Calculated properties

r2SCAN predicts that Co3Ta3N [Fd-3m] has a net spin moment (with spin-orbit coupling) of 4.65 μB per formula unit.

r2SCAN predicts that Ba4GeSb [C2/c] has a net spin moment (with spin-orbit coupling) of 0.88 μB per formula unit.

r2SCAN gives Sn2PdY2 [C2/m] a net spin moment (with spin-orbit coupling) of 0.54 μB per formula unit.

r2SCAN gives Au4CaBa8 [C2/m] a net spin moment (with spin-orbit coupling) of 0.47 μB per formula unit.

r2SCAN predicts that Ga3La10Te3 [P-62m] has a net spin moment (with spin-orbit coupling) of 4.26 μB per formula unit.

r2SCAN gives SnAu6Ba12 [Im-3] a net spin moment (with spin-orbit coupling) of 0.29 μB per formula unit.

r2SCAN predicts that Na6SbF12 [R-3] has a net spin moment (with spin-orbit coupling) of 1.00 μB per formula unit.

r2SCAN+rVV10 predicts that PtBa6Sb2 [P-62m] has a net spin moment (with spin-orbit coupling) of 0.88 μB per formula unit.

r2SCAN predicts that Bi13O20 [I23] has a net spin moment (with spin-orbit coupling) of 1.00 μB per formula unit.

r2SCAN predicts that Fe3Hf5 [P4/mmm] has a net spin moment (with spin-orbit coupling) of 3.99 μB per formula unit.

r2SCAN predicts that Zr6PtGa [Pm-3] has a net spin moment (with spin-orbit coupling) of 0.77 μB per formula unit.

r2SCAN gives InLa6Sb [P4/mmm] a net spin moment (with spin-orbit coupling) of 1.79 μB per formula unit.

r2SCAN gives In2PtY6 [P-62m] a net spin moment (with spin-orbit coupling) of 2.91 μB per formula unit.

r2SCAN gives SnIr2La5 [I4/mcm] a net spin moment (with spin-orbit coupling) of 0.30 μB per formula unit.

r2SCAN predicts that BiAgBa4 [C2/c] has a net spin moment (with spin-orbit coupling) of 0.87 μB per formula unit.

r2SCAN predicts that Sc4IrBi2 [I4/mcm] has a net spin moment (with spin-orbit coupling) of 0.79 μB per formula unit.

r2SCAN gives PtCo2Mo [I-4m2] a net spin moment (with spin-orbit coupling) of 2.77 μB per formula unit.

r2SCAN+rVV10 predicts that NbRb6I12 [R-3] has a net spin moment (with spin-orbit coupling) of 0.70 μB per formula unit.

r2SCAN predicts that Ni8Sb [I4/mmm] has a net spin moment (with spin-orbit coupling) of 3.57 μB per formula unit.

r2SCAN gives Ba3Sr3AuIn2 [P-62m] a net spin moment (with spin-orbit coupling) of 1.75 μB per formula unit.

r2SCAN predicts that Pt2Rh3B2 [C2/m] has a net spin moment (with spin-orbit coupling) of 0.00 μB per formula unit.

r2SCAN predicts that Pb4Pu5 [P63/mcm] has a net spin moment (with spin-orbit coupling) of 27.97 μB per formula unit.

r2SCAN+rVV10 predicts that ThAg3Br8 [R-3m] has a net spin moment (with spin-orbit coupling) of 0.98 μB per formula unit.

r2SCAN predicts that TaFe2B2 [P21/m] has a net spin moment (with spin-orbit coupling) of 0.72 μB per formula unit.